First-principles data

r2SCAN+rVV10 gives the BAs(110) [F-43m]/OsSi(110) [P2<sub>1</sub>3] interface a work of separation of 2.50 J/m², a shortest distance across of 1.99 Å and an interface dipole of -0.779 eV.
r2SCAN+rVV10 predicts that Ibam SiS2(010) on I41/a SrMoO4(001) has a work of separation of 0.385 J/m², a shortest distance across of 3.10 Å and an interface dipole of -0.416 eV.
r2SCAN+rVV10 predicts that the Al(111) [Fm-3m]/Tm(0001) [P6<sub>3</sub>/mmc] interface has a work of separation of 2.72 J/m², a shortest distance across of 2.86 Å and a contact potential of 0.70 eV.
r2SCAN+rVV10 gives Fm-3m Au(111) on Pm-3m ScAl3(111) a work of separation of 3.00 J/m², a shortest distance across of 2.64 Å and a contact potential of 0.829 eV.